Simulation summary

MnNi6Ga5 [Cmmm] | r²SCAN | V_zz(Mn): 0.24 ×10²¹ V/m² | η_Q(Mn): 0.38 | magnitude of C_Q(Mn): 1.89 MHz | frequency of the uppermost Mn NQR line: 0.552 MHz
Mg3Pd2Zn4 [C2/m] | r²SCAN | V_zz(Pd): -2.10 ×10²¹ V/m² | η_Q(Pd): 0.76 | magnitude of C_Q(Pd): 33.5 MHz | frequency of the uppermost Pd NQR line: 9.21 MHz
Cs2KRhF6 [Fm-3m] | r²SCAN | V_zz(Cs): 0.00 ×10²¹ V/m² | V_zz(K): 0.00 ×10²¹ V/m² | V_zz(Rh): 0.00 ×10²¹ V/m² | V_zz(F): 13.8 ×10²¹ V/m² | η_Q(F): 0.00
CuAlGeSe4 [I-4] | r²SCAN | V_zz(Se): 29.3 ×10²¹ V/m² | η_Q(Se): 0.71
Ti2CP [P63/mmc] | r²SCAN | V_zz(Ti): -0.85 ×10²¹ V/m² | η_Q(Ti): 0.00 | magnitude of C_Q(Ti): 5.05 MHz | frequency of the uppermost Ti NQR line: 1.08 MHz | V_zz(C): 0.26 ×10²¹ V/m² | η_Q(C): 0.00
Ti2MnIr2CuAl2 [P-4m2] | r²SCAN | V_zz(Ti): 1.36 ×10²¹ V/m² | η_Q(Ti): 0.94 | magnitude of C_Q(Ti): 8.11 MHz | frequency of the uppermost Ti NQR line: 1.57 MHz | V_zz(Mn): -1.58 ×10²¹ V/m² | η_Q(Mn): 0.00
C3H7BaN3O3S3 [P21/c] | r2SCAN+rVV10 | V_zz(Ba): -3.25 ×10²¹ V/m² | η_Q(Ba): 0.93 | magnitude of C_Q(Ba): 18.5 MHz | frequency of the uppermost Ba NQR line: 10.5 MHz
CaTi2Rh2 [I4/mmm] | r²SCAN | V_zz(Ca): 0.81 ×10²¹ V/m² | η_Q(Ca): 0.00 | magnitude of C_Q(Ca): 0.802 MHz | frequency of the uppermost Ca NQR line: 0.172 MHz | V_zz(Ti): 3.41 ×10²¹ V/m² | η_Q(Ti): 0.00
Y2Ir3CuAl4 [P-4m2] | r²SCAN | V_zz(Y): 5.30 ×10²¹ V/m² | η_Q(Y): 0.21 | V_zz(Cu): 3.38 ×10²¹ V/m² | η_Q(Cu): 0.00 | magnitude of C_Q(Cu): 18.0 MHz | frequency of the uppermost Cu NQR line: 9.00 MHz
A15 Ti3Hg | r²SCAN | V_zz(Ti): 1.92 ×10²¹ V/m² | η_Q(Ti): 0.09 | magnitude of C_Q(Ti): 11.5 MHz | frequency of the uppermost Ti NQR line: 2.46 MHz
MgCoMnO4 [P2/m] | r2SCAN+U | V_zz(Mg): 0.74 ×10²¹ V/m² | η_Q(Mg): 0.98 | magnitude of C_Q(Mg): 3.57 MHz | frequency of the uppermost Mg NQR line: 0.948 MHz | V_zz(Co): 10.3 ×10²¹ V/m² | η_Q(Co): 0.53
La6SiSb2Se3 [C2/m] | r2SCAN+rVV10 | V_zz(Si): 0.36 ×10²¹ V/m² | η_Q(Si): 0.77 | V_zz(Sb): 1.90 ×10²¹ V/m² | η_Q(Sb): 0.40 | magnitude of C_Q(Sb): 25.0 MHz | frequency of the uppermost Sb NQR line: 7.27 MHz